Simulation summary

Compound  Symmetry  System  Theory  Remark  Result
UCd  P4/mmm  -  HSE06 hybrid DFT  doubtful: it relaxed to a cell whose proportions differ from the given one's by over 8%  atomic volume 23.1 A^3/atom
CaSc2Se4Y  P2/m, #10  -  r2SCAN meta-GGA  -  elastic stiffness C46 24.0 GPa
C3NbSi2  I-4m2, #119  -  optB88-vdW  -  formation enthalpy 0.04 eV atom⁻¹
OPdPuTe2  P4/nmm, #129  -  r2SCAN meta-GGA  -  absolute value of the spin moment μ_S at the Pu site (SOC included) 3.91 μB; net spin magnetic moment including spin–orbit interaction 4.35 μB per formula unit
amorphous Ni60Fe13B12Si10Cr5  -  -  r2SCAN meta-GGA  a learned potential made the glass  isochoric specific heat capacity from harmonic phonons at 100 K 0.238 J/(g K); isochoric specific heat capacity from harmonic phonons at 150 K 0.334 J/(g K); isochoric specific heat capacity from harmonic phonons at 200 K 0.390 J/(g K); isochoric specific heat capacity from harmonic phonons at 250 K 0.424 J/(g K); isochoric specific heat capacity from harmonic phonons at 300 K 0.445 J/(g K); isochoric specific heat capacity from harmonic phonons at 400 K 0.470 J/(g K)
C14H14B2CuN2O8S4  P-1  -  HSE06 hybrid DFT  -  theoretical band gap 2.11 eV
La5Rh2Au5  C2/m  -  r2SCAN meta-GGA  -  n(Au 5d) per atom summed over filled states 9.6; occupied Au 5d band centre relative to E_F -4.89 eV
AlIn2N3  Cmc2_1, #36  -  r2SCAN meta-GGA  -  bandgap pressure coefficient α_P 27.6 meV/GPa; theoretical band gap volume deformation potential -4.48 eV; theoretical direct band gap deformation potential ∂E_g,dir/∂ln V -4.48 eV; bulk modulus 162 GPa
Fe5Mn3O12  P1, #1  -  r2SCAN+U shifted to the HSE06 gap  -  n(589 nm) nearly ⊥ ab 2.48; refractive index n at 15° from [100] (λ = 589 nm) 2.57; 589 nm refractive index along an indicatrix axis inclined at 10° to b 2.66
BiCa2CrO6  Cmc2_1, #36  -  r2SCAN+U  -  Ca RMS displacement per axis at 0 K 0.050 Å; Bi RMS displacement per axis at 0 K 0.031 Å; Cr RMS displacement per axis at 0 K 0.041 Å; O RMS displacement per axis at 0 K 0.062 Å
In4SbS8  Cm  -  DFT (PBEsol)  -  formation enthalpy -0.40 eV atom⁻¹
CoLaY  Cm, #8  -  r2SCAN meta-GGA  -  elastic stiffness C44 18.4 GPa; elastic stiffness C55 20.5 GPa; elastic stiffness C66 18.2 GPa; elastic stiffness C15 -1.4 GPa; elastic stiffness C25 0.3 GPa; elastic stiffness C35 10.8 GPa
Cl4CrCsH18N6O8  R-3, #148  -  r2SCAN+U+rVV10  -  N–H nearest-neighbor distance 1.02 Å; O–Cl nearest-neighbor distance 1.45 Å; Cr–N nearest-neighbor distance 2.08 Å; H–Cl nearest-neighbor distance 2.35 Å; Cs–O nearest-neighbor distance 3.05 Å
ordered ZrTe0.5S1.5  C2/m, #12  -  r2SCAN+rVV10  -  atomic volume 25.5 A^3/atom
dipotassium pentasulfide (K2S5)  P2_12_12_1, #19  mobile holes (h⁺)  HSE06 + SOC  -  maximum S²σ/τ at 300 K 5.3 ×10¹⁰ W/(m K² s); maximum S²σ/τ at 600 K 7.1 ×10¹⁰ W/(m K² s); maximum S²σ/τ at 900 K 8.0 ×10¹⁰ W/(m K² s)
HfIrSi  Pnma, #62  -  r2SCAN meta-GGA  -  K_0 228 GPa
Cu2GeS2Te  Imm2, #44  -  r2SCAN meta-GGA  -  K_0 71 GPa
ordered FeSe0.5S0.5  P4mm, #99  -  r2SCAN+rVV10  -  magnetic moment per atom 0.00 μ_B/atom
Ba3CaAg4  P4/mmm  -  r2SCAN meta-GGA  -  unscreened free-carrier plasma energy ħω_p 4.02 eV; absorptance averaged over the solar spectrum in the opaque limit 45 %; daylight transmittance of a 10 nm film 39 %; width of the hyperbolic region 0.00 eV; mean interband ε″ (800–2500 nm) 10
Cu2GaLa  P6_3/mmc, #194  -  r2SCAN meta-GGA  -  mean atoms-in-molecules (AIM) basin volume for La 24.4 Å^3; mean atoms-in-molecules (AIM) basin volume for Cu 17.0 Å^3; mean atoms-in-molecules (AIM) basin volume for Ga 19.7 Å^3
BCuS2  I-42d, #122  substitutional F on the S site  r2SCAN with HSE06 band edges  -  emission linewidth at 300 K for hole capture by the 0 charge state 0.36 eV
Ba2AlSbO6  Fm-3m  (100) surface, ending in half a plane of Ba2O2 over AlSbO4, from the bulk band edges  r2SCAN meta-GGA  -  E_vac − E_CBM 2.18 eV
Zr6B2CS3  C2/m  -  r2SCAN meta-GGA  -  near-Fermi-level density of states (DOS, window half-width ≈ 0.4 eV) 0.319 states/eV per atom
InS3Si  R-3, #148  -  r2SCAN+rVV10  -  G 21 GPa; modulus of elasticity in tension 53 GPa
H2O5S  Pbca, #61  -  r2SCAN+rVV10  -  energy above the convex hull 141 meV atom⁻¹; atomization energy per atom 3.70 eV atom⁻¹; density ρ 2.33 g/cc
Ca2PPd6  R-3m, #166  -  r2SCAN meta-GGA  -  unscreened free-carrier plasma energy ħω_p 3.38 eV; first (lowest) plasmon energy 10.68 eV; plasmonic figure of merit −ε′/ε″ at 633 nm 0.02; absorptance averaged over the solar spectrum in the opaque limit 46 %; daylight transmittance of a 10 nm film 34 %; width of the hyperbolic region 0.00 eV
CrMo3Ta4  P4/mmm, #123  -  r2SCAN meta-GGA  -  unscreened free-carrier plasma energy ħω_p 6.71 eV; minimum unscreened plasma energy over polarizations 5.72 eV; first (lowest) plasmon energy 14.97 eV; plasmonic figure of merit −ε′/ε″ at 633 nm 0.03; absorptance averaged over the solar spectrum in the opaque limit 35 %; daylight transmittance of a 10 nm film 24 %
hexagonal BN(0001)/orthorhombic CsO(011) heterointerface  -  -  r2SCAN+rVV10 with HSE06 band edges  -  valence band discontinuity ΔE_v (positive if higher in BN) -3.85 eV; conduction band discontinuity ΔE_c (positive if higher in BN) -1.56 eV
Ga5Ru6Zn  Cmmm, #65  -  r2SCAN meta-GGA  -  Fermi-level DOS projected onto Ru 4d orbitals (per eV per Ru atom) 1.39; Fermi-level DOS projected onto Zn 3d orbitals (per eV per Zn atom) 0.061; Fermi-level DOS projected onto Ga 4s orbitals (per eV per Ga atom) 0.012; Fermi-level DOS projected onto Ga 4p orbitals (per eV per Ga atom) 0.14
ScIrPtZn  Pmmm  -  r2SCAN meta-GGA  -  n(Zn 3d) per atom summed over filled states 9.9; occupied Zn 3d band centre relative to E_F -7.48 eV
Mn2AsTe  P-6m2  -  r2SCAN meta-GGA  -  formation enthalpy -0.40 eV atom⁻¹
CuNiY  P-6m2, #187  -  BEEF-vdW  -  lowest q = 0 optical phonon frequency ν_opt (minus sign if imaginary) 115.1 1/cm